Simulation summary

- tetragonal LaMnFeC2 [I-4m2, no. 119]: r²SCAN relative change in magnetic moment per unit volumetric strain, (dM/M)/(dV/V) 0.85, bulk modulus 161 GPa